Simulation summary

ThFe5 [P6/mmm] by DFT-PBEsol → average current spin polarisation with electron–phonon scattering alone 2 %, maximum spin polarization of the phonon-limited current over all directions 5 %, magnitude of the mean phonon-limited current spin polarization 2 %, phonon-limited resistivity along the most conductive direction at 300 K 25.76 uOhm cm